DFT results

Na2PdZnO4 [P2/m]; PBEsol; conventional cell volume (Z = 1): 86.82 Å³
MgLa2HfO6 [R3]; PBEsol; conventional cell volume (hexagonal axes, 30 atoms): 388.3 Å³; volume per atom: 12.94 Å³
YNbN2 [P-6m2]; PBEsol; conventional cell volume (16 atoms): 192.7 Å³
WMoSe3S [P3m1]; optB88-vdW; conventional cell volume: 123.5 Å³; number of formula units Z: 1; volume per atom: 20.58 Å³
LaNi [P63/mmc]; PBEsol; conventional cell volume: 88.72 Å³; number of atoms in the cell: 4
PtZn2Ge [P63/mmc]; PBEsol; conventional cell volume (Z = 2): 125.4 Å³
NbSn2 [I4/mcm]; r2SCAN; conventional cell volume (Z = 4): 269.8 Å³
ScInO3 [Pm-3m]; PBE; conventional cell volume: 66.66 Å³; number of formula units Z: 1; volume per atom: 13.33 Å³